r2SCAN + spin-orbit coupling run on Cu2SiO3 (space group Cmc2_1), p-type carriers finished: absolute Seebeck coefficient S(T = 900 K) at doping level N = 1e+18 cm⁻³ = 840 uV/K, absolute Seebeck coefficient S(T = 900 K) at doping level N = 1e+19 cm⁻³ = 643 uV/K, absolute Seebeck coefficient S(T = 900 K) at doping level N = 1e+20 cm⁻³ = 446 uV/K, absolute Seebeck coefficient S(T = 900 K) at doping level N = 1e+21 cm⁻³ = 256 uV/K